Calculated properties

SeO₂ (selenium dioxide) (Cc) / r2SCAN0 / computed direct band gap 5.779 eV
Rb2Na(CO3)2 (R-3m) / r²SCAN / d_NN(C–O) 1.28 Å / d_NN(Na–O) 2.39 Å / d_NN(Rb–O) 2.93 Å
ordered Sr₀.₅Ca₀.₅La (R3m) / r²SCAN / density of electronic states at ε_F 0.79 per eV per atom
Hf₅ZrRu₆ (Cmmm) / GGA-PBEsol (remark: without LO-TO splitting) / highest optical phonon frequency at Γ 235 cm-1
Cd5ZnSSe5 (R3), -0.5% biaxial strain in the (0001) plane / r2SCAN+rVV10 / computed band-gap energy 1.3 eV
NiPt₃ (R3̄m) / r²SCAN / maximum on-site magnetic moment 1.16 μB / energy gain of the FM state over the most stable alternative spin configuration -28 meV per magnetic atom
melt-quenched amorphous Si₂₇.₃Sr₁₁.₇O₅₀N₁₁ / r2SCAN+rVV10 (remark: a learned potential made the glass) / minimum thermal conductivity at room temperature (Cahill-Pohl model) 1.0 W/mK / κ_min (Cahill-Pohl, high-T limit) 1.1 W/mK / longitudinal wave velocity 5.59 km/s / S-wave velocity 3.19 km/s
BaCuP (P63/mmc) / r²SCAN / d_NN(Cu–P) 2.41 Å / d_NN(Ba–Cu) 3.34 Å / d_NN(Ba–P) 3.34 Å